compound, symmetry, case, functional, result
MnCo5Ga2, No. 139, -2% biaxial strain in the (110) plane, PET-OMat-S (machine-learned potential), energy relative to the unstrained structure 4.941 meV per atom; ⟨σ∥⟩ (tension positive) -3.207 GPa
In3Al2As2Sb3, No. 8, +1% biaxial strain in the (001) plane, PBEsol, energy relative to the unstrained structure 1.550 meV per atom; ⟨σ∥⟩ (tension positive) 0.834 GPa
Rb2SeCl4IBr, I4mm, +1.2% biaxial strain in the (110) plane, r2SCAN, energy relative to the unstrained structure 0.616 meV per atom; ⟨σ∥⟩ (tension positive) 0.248 GPa
Ta8Nb2Pd, C2/m, +1.6% uniaxial strain along [010], SevenNet-0 (machine-learned potential), energy relative to the unstrained structure 0.883 meV per atom; longitudinal stress in uniaxial tension (+) or compression (−) 0.956 GPa